Computed values

With r2SCAN meta-GGA, we obtain for Sc2Mn4Fe3C3 (C2/c) an electrons per atom (filled shells, C 2p) of 3.4 and a band centre from the Fermi level (filled shells, C 2p) of -4.42 eV.
Calculations on B$_2$FeO$_6$Pb (R$\bar{3}$, rhombohedral) with r²SCAN+U yield an electrons per atom (filled shells, Pb 6s) of 1.5, a band centre from the Fermi level (filled shells, Pb 6s) of -6.21 eV, an electrons per atom (filled shells, Pb 6p) of 0.9, a band centre from the Fermi level (filled shells, Pb 6p) of -4.58 eV, an electrons per atom (filled shells, Fe 3d) of 5.6 and a band centre from the Fermi level (filled shells, Fe 3d) of -6.56 eV.
With r2SCAN meta-GGA, we obtain for Ir$_2$MnTe$_6$ (C2/m, monoclinic) an electrons per atom (filled shells, Te 5p) of 4.2 and a band centre from the Fermi level (filled shells, Te 5p) of -3.62 eV.